First-principles data

lanthanum rhodium silicide LaRh2Si2 (I4/mmm) | DFT (r2SCAN) | ρ: 7.55 g/cm^3 | energy above the lowest-energy combination of other phases: -63 meV per atom | atomization energy per atom: 5.96 eV per atom | DOS at EF: 0.50 per eV per atom
neodymium titanium oxide Nd2Ti2O7 (P-1), NM calculation | DFT (r2SCAN) | ρ: 6.04 g/cm^3 [experimental value: Nd2Ti2O7 (P21/m): density 5.85 g/cm³]
w-BN (P63mc) | PW91 | theoretical bandgap energy: 5.28 eV [experimental value: BN (phase not stated): band gap 6.4 eV (300 K, indirect)]
barium copper phosphide BaCu8P4 (I4/m) | DFT (r2SCAN) | ρ: 6.48 g/cm^3 | energy above the lowest-energy combination of other phases: -33 meV per atom | atomization energy per atom: 3.95 eV per atom | DOS at EF: 0.29 per eV per atom
Zr2SeS2 (C2/m) | DFT (r2SCAN) | ρ: 5.03 g/cm^3 | energy above the lowest-energy combination of other phases: 11 meV per atom | atomization energy per atom: 5.73 eV per atom | DOS at EF: 0.47 per eV per atom
L12 Cu3Pt | DFT-PBEsol (remark: without LO-TO splitting) | top zone-centre optical mode: 240 cm^-1
Ge2SiH (R-3m) | DD-r²SCANH with spin-orbit coupling | theoretical bandgap energy: 1.46 eV
Ta2TiMoS8 (Pmm2), neutral Mo-on-Ta antisite (site 2 of 2), 24-atom cell | r²SCAN+D3(BJ) | average nearest-neighbor outward relaxation at the defect site: -0.026 Å | maximum host-atom displacement: 0.053 Å
K3Na(SO4)2 (P-3m1) | r²SCAN+rVV10 | formation energy: -2.01 eV per atom
zinc-blende AlSb, under uniaxial strain of +3% in the [110] direction | HSEsol | theoretical bandgap energy: 1.48 eV [experimental value: unstrained AlSb (zincblende, F-43m): band gap 1.58 eV (300 K)]
neodymium mercury arsenide NdHg6As (P4/nmm) | DFT (r2SCAN) | volume per atom: 27.0 A^3/atom
sodium silver iron oxide Na3AgFe2O6 (C2/m) | r²SCAN+U | ρ: 4.80 g/cm^3 | energy above the lowest-energy combination of other phases: 52 meV per atom